First-principles data

Q: What does r²SCAN+U shifted to the HSE06 gap give for monoclinic calcium manganese niobium oxide Ca₂MnNbO₆ (P2₁/m)?
A: The calculated onset above band gap is 0.34 eV, the onset of direct absorption at 10 per μm is 3.65 eV, the direct absorption at 589 nm is 0.00 per μm and the efficiency of an ideal solar cell 0.5 μm thick by direct absorption is 7.6 %.

Q: What does r2SCAN give for hexagonal strontium nickel gold arsenide Sr₂NiAuAs₂ (P-6m2)?
A: The mean Bader charge (Sr) is 1.44 e, the mean Bader charge (Ni) is -0.31 e, the mean Bader charge (Au) is -0.71 e and the mean Bader charge (As) is -0.92 e.

Q: What does r²SCAN with spin–orbit coupling give for conduction electrons in monazite-type strontium selenate?
A: The Seebeck coefficient at 600 K (doping 1e+18 per cm³) is -506 μV/K, the Seebeck coefficient at 600 K (doping 1e+19 per cm³) is -310 μV/K and the Seebeck coefficient at 600 K (doping 1e+20 per cm³) is -134 μV/K.

Task: estimate the HSE06 result for the (001) surface of Rb2Se5 (P212121) (ending in Se over RbSe, from the bulk band edges).
Answer: surface electron affinity 3.4 eV

Task: estimate the r2SCAN result for BeZn4SeTe4 (Imm2).
Answer: static dielectric constant 10

Task: estimate the r2SCAN result for hexagonal lithium samarium germanide LiSmGe (P-62m).
Answer: shear modulus 45.9 GPa, Young's modulus 110 GPa, Poisson ratio 0.20, density 5.91 g/cm³, hydrostatic bulk modulus 60.3 GPa and universal anisotropy index 0.26

Q: What does r2SCAN give for Ag2HfS3 (Cmce)?
A: The bulk modulus is 77 GPa.

Task: estimate the r2SCAN result for TiV2O7 (Pa-3).
Answer: electron density of states mass 1.8 m_e, effective density of conduction states at 300 K 6.1e+19 per cm³, distance to the next conduction band 0.00 eV, hole mass 5.2 m_e, hole density of states mass 12 m_e and effective density of valence states at 300 K 1e+21 per cm³

Task: estimate the r²SCAN+rVV10 with HSE06 band edges result for Eu on Ge's site in Ge2SeS (P21/m) (site 2e at 0.11 0.25 0.37).
Answer: unpaired electrons (charge 0) 7

Q: What does r²SCAN+rVV10 give for triclinic C₈H₁₂Cd₂O₁₁ (P-1)?
A: The volume is 9 Å³/atom.

Q: What does r²SCAN+rVV10 give for Y₂O₃ (110) covered by CuPd (110)?
A: The spacing is 2.12 Å.

Task: estimate the r2SCAN result for tetragonal Mn-Co-Ga compound MnCoGa₂ (I4/mmm).
Answer: interband ε2 (3 eV) 16 and interband ε2 (5 eV) 10

Task: estimate the r2SCAN result for tetragonal Sr-Al compound SrAl₂ (P4/nmm).
Answer: wavelength (dip in reflectance) 400 nm and reflectance (dip in reflectance) 56 %

Q: What does r²SCAN+U+rVV10 give for triclinic K₄MnRu₄(CO₃)₈·8H₂O (P-1)?
A: The volume is 11 Å³/atom.

Q: What does r2SCAN give for LaPa3N6 (P21/m)?
A: The electron density of states mass is 1.5 m_e, the effective density of conduction states at 300 K is 4.4e+19 per cm³, the distance to the next conduction band is 0.58 eV, the hole mass is 1.3 m_e, the hole density of states mass is 2.4 m_e and the effective density of valence states at 300 K is 9.2e+19 per cm³.

Q: What does the Bethe-Salpeter equation (on r²SCAN's bands) give for CrKr2F10 (R-3m)?
A: The binding energy of the lowest singlet exciton by the Bethe-Salpeter equation is 2.341 eV, the height of the first bright exciton above the lowest singlet is 945 meV, the separation of the lowest singlet from the first that isn't dark is 545 meV, the total oscillator strength of the first bright exciton is 0.11 per nm³, the best-polarised oscillator strength of the first bright exciton is 0.2 per nm³ and the height of the lowest singlet exciton above the lowest triplet is 608.7 meV.